DFT results

Formula & Symmetry & System & Method & Remark & Work function [eV] & experimental value \\
\hline
tetragonal Co$_5$Al$_4$Si & P4/mmm & (001)-oriented surface & DFT (r2SCAN) & - & 4.71 & - \\
GeV4Se8 & I-4m2 & (001) surface, ending in 4 Se over 2 V & DFT (r2SCAN) & - & 5.20 & - \\
monoclinic Mn$_3$Co$_2$ & C2/m & (110)-oriented surface, 8.8 Å slab & SG4 & doubtful & 4.29 & - \\
cubic Laves phase LaRu$_2$ & - & (111)-oriented surface, terminated by La over 3 Ru & DFT (r2SCAN) & - & 1.90 & - \\
orthorhombic Cu$_3$Ge & - & (021)-oriented surface & DFT (r2SCAN) & - & 4.60 & Cu3Ge (Pmmn): work function = 4.47 eV (epitaxial film on sapphire, average value, Kelvin probe force microscopy) \\
orthorhombic Sc$_7$GeS$_5$ & Cmcm & (130)-oriented surface, terminated by ScGe over 2 Sc and 2 S & DFT (r2SCAN) & - & 3.14 & - \\
L21 Ni$_2$NbAl & - & (211)-oriented surface, NSP calculation & DFT (r2SCAN) & - & 4.12 & - \\
hexagonal TbRhIn & P-62m & (11-21)-oriented surface, terminated by 2 Rh over 2 Tb & DFT (r2SCAN) & - & 3.65 & - \\